Computed values

ordered RuGa0.75Al0.25 (space group Pmmm) was studied in r2SCAN, where its C11 equals 337 GPa, its C12 equals 171 GPa, its C13 equals 170 GPa, its C22 equals 383 GPa, its C23 equals 124 GPa and its C33 equals 384 GPa.
Within r2SCAN, Ti6SiC4 (space group Cmcm) is found to have a CIE L* of 76, a CIELAB red-green coordinate a* of 2, a b* (CIELAB color) of -1 and a colour coordinate C* (CIELAB) of 2.
Within r2SCAN, BaZn(SeO4)2 (space group R-3) (temperature: 600 K) is found to have a third-order force as a percentage of the second-order force for classical thermal displacements of 22, a % of heat-carrying phonon scattering from 4ph processes of 18 and a wave-like tunneling share of κL in percent of 36.
CuGaSeS (space group Cc) (temperature: 600, bands: hse06, carriers: electrons, doping: 19) was studied in phonons at Γ and the response to a field (r²SCAN), where its static dielectric constant used in AMSET equals 10.8 and its effective polar optical phonon energy equals 35 meV.
a hexagonal Cr2AlC(10-10)/body-centered cubic W(110) stack, lattice match 2 was studied in r²SCAN+rVV10, where its work of separation (WoS) equals 3.74 J/m², its smallest cross-interface atomic separation equals 2.29 Å and its ΔΦ (Cr2AlC relative to W) equals -0.561 eV.
a face-centered cubic Pt(111)/face-centered cubic Rh(111) stack, lattice match 2 was studied in r²SCAN+rVV10, where its work of separation (WoS) equals 4.08 J/m², its smallest cross-interface atomic separation equals 2.56 Å and its ΔΦ (Pt relative to Rh) equals 0.542 eV.
SrBiFeTiO6 (space group R3) was studied in r²SCAN+U, where its averaged Sr self-IFC equals 109 N/m, its averaged Bi self-IFC equals 189 N/m, its averaged Fe self-IFC equals 233 N/m, its averaged Ti self-IFC equals 360 N/m and its averaged O self-IFC equals 171 N/m.
Electrons in K3AuO (space group Pm-3m) was studied in r²SCAN+SOC (remark: The undoped crystal's own electrons and holes change the coefficient by 10 μV/K or more up to 10¹⁸ per cm³ at 600 K and up to 10¹⁹ at 900 K, and the second set's often at heavier doping and lower temperature too. Those values hang on the gap, and on giving electrons and holes the same relaxation time. r2SCAN usually makes a gap too narrow. HSE06 gives these bands a gap of 1.39 eV), where its Seebeck coefficient at 900 K and a carrier concentration of 1e+18 cm⁻³ equals -258 μV/K, its Seebeck coefficient at 900 K and a carrier concentration of 1e+19 cm⁻³ equals -309 μV/K, its Seebeck coefficient at 900 K and a carrier concentration of 1e+20 cm⁻³ equals -240 μV/K and its Seebeck coefficient at 900 K and a carrier concentration of 1e+21 cm⁻³ equals -92 μV/K.